r2SCAN meta-GGA gives Ba₃SnN [P4/mmm, no. 123] a unit cell volume (Z = 1) of 169.8 Å³.
PET-OMat-S (machine-learned potential) predicts that Li₂Sb₂Se₃S [Pm, no. 6] has a unit cell volume (8 atoms) of 190.2 Å³.
SevenNet-0 (machine-learned potential) predicts that IrPt₄ [I4/m, no. 87] has a unit cell volume of 155.3 Å³ and a number of formula units Z of 2.
PET-OMAD-S (machine-learned potential) predicts that ordered InSb₀.₂₅As₀.₇₅ [P-43m, no. 215] has a unit cell volume (8 atoms) of 238.3 Å³.
vdW-DF2 gives In₂Ga₂PAs₃ [P3m1, no. 156] a unit cell volume of 229.9 Å³ and a number of atoms in the cell of 8.
PBE+D3(BJ) gives TiPtS₄ [P2/m, no. 10] a unit cell volume of 109.0 Å³ and a number of atoms in the cell of 6.
SevenNet-l3i5 (machine-learned potential) predicts that CsSnClBr2 [Pmmm] has a unit cell volume of 192.4 Å³ and a number of formula units Z of 1.
r2SCAN meta-GGA gives PtRh [Pmmn, no. 59] a unit cell volume (Z = 2) of 58.04 Å³.
PET-OMat-S (machine-learned potential) predicts that Nb8Ni [I4/mmm] has a unit cell volume of 315.8 Å³ and a number of atoms in the cell of 18.
r2SCAN meta-GGA gives InGaPSb [Pm] a unit cell volume of 217.1 Å³ and a number of formula units Z of 2.
DFT-LDA gives SrCaBi₄O₈ [Cm, no. 8] a unit cell volume of 453.7 Å³ and a number of formula units Z of 2.
DFT-LDA gives LaAu2Pt3 [Cmmm] a unit cell volume (Z = 2) of 226.2 Å³.
DFT (PBEsol) predicts that Y3PtZn3Si2 [P-62m] has a unit cell volume of 167.6 Å³ and a number of atoms in the cell of 9.
DFT (PBEsol) gives InGa₅B₂N₈ [R3m, no. 160] a unit cell volume (hexagonal axes) of 502.3 Å³ and a number of formula units Z of 3.
DFT-LDA gives SnO2 [Cc] a unit cell volume (Z = 8) of 492.1 Å³ and a volume per atom of 20.50 Å³.
SCAN0 predicts that Be₂Ge₂PBiAs₂ [C2, no. 5] has a unit cell volume (16 atoms) of 326.4 Å³.
r2SCAN meta-GGA gives HgIn₆Bi₂ [R-3m, no. 166] a unit cell volume (hexagonal axes) of 761.1 Å³ and a number of atoms in the cell of 27.
DFT (PBE) gives rock-salt lead selenide [Fm-3m, no. 225] a unit cell volume of 239.5 Å³ and a number of formula units Z of 4.
r2SCAN meta-GGA predicts that Pd₃Ru [Pm-3m, no. 221] has a unit cell volume (4 atoms) of 58.25 Å³ and a volume per atom of 14.56 Å³.
r2SCAN meta-GGA gives TmZn₃P₃ [P6₃/mmc, no. 194] a unit cell volume of 266.0 Å³ and a number of formula units Z of 2.
r2SCAN meta-GGA gives HfO₂ (hafnium oxide) [C2/m, no. 12] a unit cell volume (24 atoms) of 347.8 Å³.
DFT (PBE) gives FeRh₄Ge₃ [Pbam, no. 55] a unit cell volume of 227.4 Å³ and a number of atoms in the cell of 16.
DFT (PBEsol) predicts that NiCo [Pm-3m, no. 221] has a unit cell volume (Z = 1) of 21.27 Å³.
DFT-LDA predicts that Bi₄AsO₄I [C2/m, no. 12] has a unit cell volume of 387.3 Å³ and a number of formula units Z of 2.